| Crystal | Symmetry | Case | Method | Remark | Result | expt. |
|---|---|---|---|---|---|---|
| NdMnSbO | P4/nmm, No. 129 | - | HSE06 | 4f levels left out | calculated energy band gap 1.09 eV | - |
| Ta3NbN4 (100) surface | Imm2, No. 44 | 7.3 Å thick | GGA-PBEsol | - | density of electronic states g(E) within roughly 0.2 eV on either side of the Fermi level 0.517 states/eV per atom | - |
| Tb2Fe2Si2C | C2/m, No. 12 | - | r²SCAN | - | modulus of elasticity in shear 77.8 GPa; modulus of elasticity 188 GPa; Poisson's ratio 0.21; density 7.49 g/cm^3; B 107 GPa; Ranganathan–Ostoja-Starzewski anisotropy index 0.46 | - |
| Cu2HgSnS4 | Pmn21 | - | r²SCAN | - | Cu 3d partial density of states at the Fermi level per eV per Cu atom 0.006; Hg 5d partial density of states at the Fermi level per eV per Hg atom 0.00; Sn 5s partial density of states at the Fermi level per eV per Sn atom 0.00; Sn 5p partial density of states at the Fermi level per eV per Sn atom 0.00; S 3p partial density of states at the Fermi level per eV per S atom 0.003 | - |
| Na5Zr2F13 | C2/m, No. 12 | - | r²SCAN | - | density of states effective mass for electrons 6.6 m_0; conduction band effective density of states N_c at room temperature 4.2e+20 per cm³; energy separation between the two lowest conduction bands 0.09 eV; hole effective mass 6.3 m_0; DOS effective mass m*_DOS (holes) 15 m_0; effective density of states in the valence band at room temperature 1.5e+21 per cm³ | - |
| LaAu3Te3 | R-3, No. 148 | - | r2SCAN+rVV10 | - | formation energy -0.58 eV/atom | - |
| Mg2PdSn | P6_3/mmc, No. 194 | - | r²SCAN | - | λ_dip (reflectance) 500 nm; reflectance at the dip 55 % | - |
| MnAlO(PO4) | P21/c | at 300 K | r2SCAN+U | - | 50% quantile of the κ_L-weighted phonon frequency distribution 59 cm^-1; 90% quantile of the κ_L-weighted phonon frequency distribution 185 cm^-1 | - |
| NbZrPt2S8 | C2/m, No. 12 | - | r2SCAN+rVV10 | - | formation energy -1.02 eV/atom | - |
| NiSiP2 | P-4m2, No. 115 | (001) plane strained biaxially by +1%, remaining dimensions unchanged | GAM | - | calculated energy band gap 0.00 eV | - |
| ZrGe2 | Cmcm, No. 63 | - | r²SCAN | - | mean linear CTE at room temperature 10.1 ppm/K; average linear CTE (300–1000 K) 10.6 ppm/K; coefficient of thermal expansion at room temperature in the full quasiharmonic approximation 10.6 ppm/K; average Gruneisen parameter at room temperature 1.60; thermal pressure coefficient γ_V at room temperature 3.4 MPa/K; volumetric expansion from zero-point vibrations relative to the static lattice 0.40 % of volume | - |
| C4HF3N2O | P2_1/c, No. 14 | - | r2SCAN+rVV10 | - | C 2p electron count per atom (filled states) 2.0; VBM-referenced center of mass of the occupied C 2p partial DOS -6.08 eV; H 1s electron count per atom (filled states) 0.4; VBM-referenced center of mass of the occupied H 1s partial DOS -7.75 eV; O 2p electron count per atom (filled states) 4.7; VBM-referenced center of mass of the occupied O 2p partial DOS -2.77 eV | - |
| GaAl3As2Sb2 | Cm, No. 8 | - | vdW-DF2 | - | formation energy -0.41 eV/atom | - |
| Ba12Pd5Au | C2/m, No. 12 | - | r2SCAN+rVV10 | - | cell volume per atom 45.6 Å3/atom | - |
| TeO2 | C2, No. 5 | - | SevenNet-0 (machine-learned potential) | - | formation energy -1.04 eV/atom | TeO2 (P41212): formation enthalpy -77.1 kcal/mol (298 K) |
| SnSiF | R-3m, No. 166 | - | r2SCAN+rVV10 | - | density 3.83 g/cm^3; energy relative to the most stable decomposition products 417 meV atom⁻¹; cohesive energy 4.06 eV/atom; N(E_F) 0.22 per eV per atom | - |
| MnCo3Ga4 | P4/mmm, No. 123 | - | r²SCAN | - | nearest-neighbour bond length d(Co–Ga) 2.46 Å; nearest-neighbour bond length d(Mn–Ga) 2.63 Å | - |
| Ca2SiSe4 | Ama2, No. 40 | - | LDA | doubtful: it includes the strain energy of another functional's geometry | formation energy -1.33 eV/atom | - |
| Pnma HfSi(001) on Fm-3m Cu(110), fit 4 | - | - | r2SCAN+rVV10 | - | work of interfacial separation 3.01 J m-2; d_min (film–substrate) 2.20 Å; ΔΦ (HfSi relative to Cu) -0.662 eV | - |
| SrNi2Sn2 | P4/nmm, No. 129 | - | r²SCAN | - | plasma frequency ω_p 4.41 eV; rms Fermi velocity ⟨v_F²⟩^(1/2) 5.33 ×10⁵ m/s; ρ_0 × λ 13.8 ×10⁻¹⁶ Ω m²; lowest Drude plasma frequency 3.17 eV; plasma frequency along the direction where it is highest 4.91 eV; resistivity × MFP along the best axis 10.8 ×10⁻¹⁶ Ω m² | - |
| TiAu4Zn | C2/m, No. 12 | - | r²SCAN | - | formation energy -0.32 eV/atom | - |
| Ca2GaN | P2_1/m, No. 11 | - | r²SCAN | - | unscreened plasma energy of the conduction electrons 3.72 eV; smallest principal value of unscreened ħω_p 0.47 eV; lowest plasmon energy ħω_pl 11.03 eV; solar absorptance of an opaque sample 57 %; T_vis of a 10 nm film 59 %; width of the hyperbolic region 1.66 eV | - |
| Sr4Cu2O7 | C2/m, No. 12 | - | r2SCAN+U | - | modulus of elasticity in shear 53 GPa; modulus of elasticity 137 GPa | - |
| LaPdAuSn2 | P2_1/m, No. 11 | - | r²SCAN | - | abs. cross section per particle volume (small sphere in water, 400–700 nm) 19 μm²/μm³; abs. cross section per particle volume (small sphere in water, 700–1350 nm) 7.5 μm²/μm³ | - |
| diamond cubic Si | Fd-3m, No. 227 | Al_Si–Sn_Si complex | HSE06 | shallow levels aren't counted | lowest stable q -1 e | - |
| brannerite-type ZnV2O6 | - | - | r2SCAN+U | - | density 4.37 g/cm^3; energy relative to the most stable decomposition products 5 meV atom⁻¹ | ZnV2O6 (C2): density 4350 kg/m³ |
| RuAl2 | I4/mmm | - | SCAN | - | cell volume per atom 13.5 Å3/atom | - |
| CdInPuCl6 | P-31c, No. 163 | - | r2SCAN+U | - | nearest-neighbour bond length d(Cd–Cl) 2.65 Å; nearest-neighbour bond length d(Pu–Cl) 2.74 Å; nearest-neighbour bond length d(In–Cl) 3.19 Å | - |
| Ta2N(11-2-1) [P-31m]/AgScSe2(10-12) [P-3m1] stack | - | - | r2SCAN+rVV10 with HSE06 band edges | this method failed a lab check: a barrier's change between two metals on one substrate | Schottky barrier to the conduction band 0.27 eV; Schottky barrier to the valence band 1.08 eV | - |
| FeB | P-6m2, No. 187 | - | HISS | - | density of electronic states g(E) within roughly 0.4 eV on either side of the Fermi level 0.259 states/eV per atom | - |
| Bi2Sn5S8 | P-3m1, No. 164 | conduction-band electrons | r2SCAN with spin–orbit coupling | The undoped crystal's own electrons and holes change the coefficient by 10 μV/K or more up to 10²⁰ per cm³ at 300 K, up to 10²⁰ at 600 K and up to 10²⁰ at 900 K, and the second set's often at heavier doping and lower temperature too. Those values, of which some even have their sign reversed, hang on the overlap, and on giving electrons and holes the same relaxation time. r2SCAN can close a real gap. HSE06 gives these bands no gap | Seebeck coefficient at 900 K and a carrier concentration of 1e+18 cm⁻³ 45 μV K⁻¹; Seebeck coefficient at 900 K and a carrier concentration of 1e+19 cm⁻³ 44 μV K⁻¹; Seebeck coefficient at 900 K and a carrier concentration of 1e+20 cm⁻³ 27 μV K⁻¹; Seebeck coefficient at 900 K and a carrier concentration of 1e+21 cm⁻³ -68 μV K⁻¹ | - |
| Ca3Rh(CN)3 | P6_3/m, No. 176 | hole carriers | HSE06 with spin–orbit coupling | - | Seebeck coefficient at 900 K and a carrier concentration of 1e+18 cm⁻³ 666 μV K⁻¹; Seebeck coefficient at 900 K and a carrier concentration of 1e+19 cm⁻³ 605 μV K⁻¹; Seebeck coefficient at 900 K and a carrier concentration of 1e+20 cm⁻³ 408 μV K⁻¹; Seebeck coefficient at 900 K and a carrier concentration of 1e+21 cm⁻³ 205 μV K⁻¹ | - |